Computed values

We ran r2SCAN+rVV10 on recoil-free γ-ray resonance absorption by ruthenium-99 in Cs2RuCl4F2 (space group #139) and found that its isomer shift against Ru metal (Ru) is -0.30 mm/s, its quadrupole coupling (Ru) is 1.27 mm/s, its field gradient Vzz (Ru) is 16.4 ×10²¹ V/m² and its field gradient's asymmetry (Ru) is 0.00.